DFT results

crystal; symmetry; functional; result
AuCu3In2; Amm2, No. 38; hybrid DFT (HSE06); cell volume V (Z = 2) 194.2 Å³
CuAu-type InGaP2; -; MS2; "cell volume V (4 atoms) 92.34 Å³; volume per atom 23.08 Å³"